Computed values

formula	space group	system	method	remark	result
C1 Hf1 Ti1	C2/m, monoclinic	-	r²SCAN	-	hyperbolic bandwidth 0.00 eV; mean imaginary dielectric constant ε₂ due to interband transitions at wavelengths of 800 to 2500 nm 28
Li2ZnSiS2Se2	C2	-	r2SCAN+SOC	-	theoretical band gap Eg 2.69 eV
(001) C4H14F2N2O10P2U2 surface	P-1, triclinic	terminated by H (out of NHF), with NF (out of NHF) and H beneath	r2SCAN+rVV10	-	half the trace of the surface stress tensor (tensile positive) 0.0 N/m
Au3 La1 Pd2	P6/mmm, hexagonal	-	r²SCAN	-	ε2 at 3 eV excluding the intraband (Drude) term 9.5; ε2 at 5 eV excluding the intraband (Drude) term 5.2
F7 Ta1 Tl2	C2/c, monoclinic	-	r²SCAN	-	mean atoms-in-molecules (AIM) basin volume for Tl 30.2 Å3; mean atoms-in-molecules (AIM) basin volume for Ta 8.5 Å3; mean atoms-in-molecules (AIM) basin volume for F 14.4 Å3
Zr2As	I4/mmm	+2% uniaxial strain along [001]	HSE06	-	lowest zone-center optical phonon frequency (negative if imaginary) 99.59 cm⁻¹
La1 Mo1 O8 P2	P-3m1, trigonal	-	r2SCAN+U	-	electric field gradient (EFG) Vzz at lanthanum nuclei -20.1 ×10²¹ V/m²; La quadrupolar asymmetry parameter ηQ 0.00; La quadrupolar coupling magnitude 100 MHz; highest-frequency La NQR line 21.5 MHz; electric field gradient (EFG) Vzz at molybdenum nuclei -4.02 ×10²¹ V/m²; Mo quadrupolar asymmetry parameter ηQ 0.02
Nb2 Ni1 Rh1	I4/mmm, tetragonal	-	r²SCAN	-	hyperbolic bandwidth 0.00 eV; mean imaginary dielectric constant ε₂ due to interband transitions at wavelengths of 800 to 2500 nm 46
O4 Yb1 Zn3	Cmmm, orthorhombic	-	r²SCAN	-	size of the spin moment per ytterbium atom with spin-orbit interaction included 0.22 μ_B; net μ_spin (SOC) 0.23 μB per formula unit
Pd1 Pt2 Te2	P-1, triclinic	-	r²SCAN	-	electric field gradient (EFG) Vzz at palladium nuclei 3.69 ×10²¹ V/m²; Pd quadrupolar asymmetry parameter ηQ 0.71; Pd quadrupolar coupling magnitude 59.0 MHz; highest-frequency Pd NQR line 16.4 MHz
(111) Fe1 O1 surface	C2/c, monoclinic	O-terminated, with 2 Fe beneath, from the bulk band edges	r2SCAN+U	-	valence band maximum below the vacuum level 3.97 eV
Li3Sc2	I4/mmm	-	r²SCAN	-	bulk modulus B0 28 GPa
Bi1 K1 S1 Se1	P2/m, monoclinic	-	r2SCANh	doubtful: it includes the strain energy of another functional's geometry	ΔE relative to the R3m ordered structure (33% unlike pairs) 7.406 meV per atom
Sm2ThS5	Pnma	at 300 K	r²SCAN	-	median MFP of heat-carrying phonons 37 nm; median phonon group velocity (heat-carrying modes) 2.3 km s⁻¹; median relaxation time of heat-carrying phonons 14 ps
Ga18 Mg11 S36	P1, triclinic	-	derived from HSE06, and from the study of self-trapping (r2SCAN, with the carrier's self-interaction removed), with any spin-orbit correction	-	theoretical band gap (including any spin-orbit correction) minus the self-trapped hole level depth 1.58 eV
CaMo2O4	Pnma	-	HSE06	-	magnitude of the largest Mo magnetic moment within atomic spheres 1.61 μ_B